Simulation summary

| compound | symmetry | theory | result |
|---|---|---|---|
| tetragonal silver tetrafluoroaurate | I4/mcm | PBEsol+D3(BJ) | unit cell volume 335.9 Å³; number of formula units Z 4 |
| monoclinic HgZnCd$_{2}$Te$_{4}$ | Pm | Stillinger-Weber (force field) | unit cell volume 259.4 Å³; number of formula units Z 1; volume per atom 32.42 Å³ |
| tetragonal GaSrBa$_{2}$O | P4/mmm | BLYP | conventional cell volume 162.5 Å³; number of formula units Z 1; volume per atom 32.49 Å³ |
| hcp Au | P63/mmc | EAM (force field) | cell volume V 33.66 Å³; number of atoms in the cell 2; volume per atom 16.83 Å³ |